DFT results

At the r2SCAN+rVV10 level, Tl2PbGeBr6 in P21/c shows an energy above the convex hull of 31 meV/atom, a cohesive energy of 2.94 eV atom⁻¹, a density of 5.96 g cm⁻³ and a DFT+SOC formation energy of -0.797 eV atom⁻¹.
According to DFT-r2SCAN, the (01-12) surface plane of Mg2ScCr3S8 (magnesium scandium chromium sulfide) in R-3m (top layer half a plane of Mg, then S, from the bulk band edges) has a surface IP of 6.13 eV.
At the HSE06 with spin–orbit coupling level, mobile electrons in La3SiN4F in Pnma shows a peak thermoelectric power factor per relaxation time at 300 K of 4.7 ×10¹⁰ W/(m K² s), a peak thermoelectric power factor per relaxation time at 600 K of 13 ×10¹⁰ W/(m K² s) and a peak thermoelectric power factor per relaxation time at 900 K of 21 ×10¹⁰ W/(m K² s).
According to DFT-r2SCAN, SnMoO4 (tin molybdenum oxide) in I41md has a Re(ε) at 633 nm of 3.6 and an imaginary part of the dielectric function at 633 nm of 0.17.
According to DFT-r2SCAN, the V-Mo-Rh compound V3Mo2Rh in P4/mmm has a V 3d projected DOS at the Fermi level (states/eV per V atom) of 0.73, a Mo 4d projected DOS at the Fermi level (states/eV per Mo atom) of 0.42 and a Rh 4d projected DOS at the Fermi level (states/eV per Rh atom) of 0.75.
At the r2SCAN+rVV10 level, bromine in Cmce shows a C11 of 20.5 GPa, a C12 of 6.2 GPa, a C13 of 1.1 GPa, a C22 of 24.0 GPa, a C23 of 21.8 GPa and a C33 of 44.0 GPa.
According to DFT-HSE06, LiBaBO3 in P21/c has an electronic part of the relative permittivity (εel) of 2.94, a refractive index n of 1.72, a Δn of 0.081, a below-gap reflectance of 0.069 and an optical polarizability of 7.10 Å³ per formula unit.
At the DFT-PBEsol level, VHfNbC3 (vanadium hafnium niobium carbide) in P-3m1 shows a min. optical phonon freq. at Γ (imag. as negative) of 87.10 cm-1.
According to r2SCAN+U shifted to the HSE06 gap, Ni2Se3O8 in C2/c has a long-wavelength refractive index of 1.93, an electronic part of the relative permittivity (εel) of 3.73, a refractive index at 589 nm of 1.98, a Δn (long-wavelength limit) of 0.169, a birefringence (λ = 589 nm) of 0.191 and a Vd of 29.
At the DFT-r2SCAN level, Sc5IrGa4 in P4/mmm shows a worst-axis resistivity scaling figure of merit ρ0 × λ of 31.5 ×10⁻¹⁶ Ω m².
At the DFT-r2SCAN level, the (001) zeta phase FeZn13 surface (top layer half a plane of Zn, then Zn and 2 Zn) shows a half the trace of the surface stress tensor (tensile positive) of 0.8 N/m.
According to DFT-r2SCAN, PdCu2Ga2 in C2/m has a magnitude of CQ(Cu) of 8.11 MHz, a highest ν_NQR(Cu) of 4.06 MHz, a Vzz at the Ga nucleus of -5.15 ×10²¹ V/m², a quadrupole asymmetry parameter for gallium of 0.63, a magnitude of CQ(Ga) of 21.3 MHz and a highest ν_NQR(Ga) of 11.3 MHz.
According to DFT-r2SCAN, zirconium nitride fluoride in P21/c (at 300 K) has a single-grain lattice thermal conductivity κl (a axis, 100 nm grain) of 3.3 W m⁻¹ K⁻¹, a κL ∥ b (within one 100 nm grain) of 6.4 W m⁻¹ K⁻¹ and a single-grain lattice thermal conductivity κl (c axis, 100 nm grain) of 7.7 W m⁻¹ K⁻¹.
According to MACE-MPA-0 (machine-learned potential), the Ti-Nb-Fe-Pd compound Ti2NbFe2Pd in I4/mmm has a volume per atom of 14.3 Å³ per atom.
According to r2SCAN with HSE06 band edges, N incorporated on the Se sublattice (N_{Se}) in β-silver bismuth selenide (in the growth that favours it most) has a defect formation energy at the valence band maximum (q = 0) of 3.63 eV and a defect formation energy at the valence band maximum (q = -1) of 3.63 eV.
According to r2SCAN with HSE06 band edges, a Sn contact on ZnS(001) (remark: this method failed a lab check: a barrier's change between two contacts on one III–V crystal; this method failed a lab check: a barrier's change between two nitrides or other such compounds on Si or Ge) has an n-type Schottky barrier height of 1.35 eV and a p-type Schottky barrier height of 2.01 eV.
According to r2SCAN+D3(BJ)-ATM+SOC, the Ag-Au-Cu-In compound AgAuCu3In in P-3m1 (P-3m1 order with 0% unlike pairs) has a heat of formation of 0.02 eV atom⁻¹.
At the r2SCAN+rVV10 with HSE06 band edges level, F incorporated on the Te sublattice (F_{Te}) in AgInTeSe in Cc (in the growth that favours it most) shows a ΔHf (EF = E_VBM + Eg/2) of 1.33 eV.
At the DFT-r2SCAN level, Te incorporated on the Br sublattice (Te_{Br}) in a sheet of CuC2NH2Br (25% Te) shows a z_max − z_min of the atomic positions of 4.177 angstrom, an average of the 3 shortest interatomic distances from the doping site of 2.518 angstrom and a change in the in-plane area per atom of 0.273 %.
According to BEEF-vdW, Mg2Ga2S5 (magnesium gallium sulfide) in P-3m1 (+1% biaxial strain in the (0001) plane) has a volume per atom of 21.5 Å³ per atom.
According to DFT-r2SCAN, KLi4Zn3F12 in Im-3 has a heat of formation of -2.71 eV atom⁻¹.
According to r2SCAN with HSE06 band edges, N on O's site in BaPdTeO6 in P312 (in equilibrium with the phases into which the crystal would decompose) has a defect formation energy at the valence band maximum (q = 0) of 4.18 eV and a defect formation energy at the valence band maximum (q = -1) of 6.74 eV.
According to Eliashberg theory (on r2SCAN's linear response, with PBEsol's spin-orbit correction), the Ta-W compound TaW5 in Cmmm (spin-orbit: if heavy) has an isotropic Migdal–Eliashberg critical temperature of 0.0 K, an anisotropic Eliashberg Tc with the r2SCAN functional (incl. SOC correction, if any) of 0.0 K, an electron-phonon coupling constant λ of 0.19, a logarithmic average phonon frequency ω_log in r2SCAN, including any spin-orbit correction of 18.5 meV, a Sommerfeld coefficient γ (r2SCAN, SOC-corrected where applicable) of 5.90 mJ/(mol K²) and a λep⟨(ħω)²⟩ in r²SCAN, including any correction for spin–orbit coupling of 77 meV².
According to DFT-r2SCAN, a pair made of La incorporated on the Hf sublattice and Li at an interstitial site (La_{Hf}–Li_{i}) in m-hafnium oxide has an Eb for (La_{Hf}–Li_{i})^{+} from La_{Hf}^{0} + Li_{i}^{+} (positive if bound) of 0.23 eV and an Eb for (La_{Hf}–Li_{i})^{0} from La_{Hf}^{-} + Li_{i}^{+} (positive if bound) of 0.35 eV.